r2SCAN predicts that Ag5Au3S4 (space group No. 1) has a CBM effective mass of 0.43 m_0.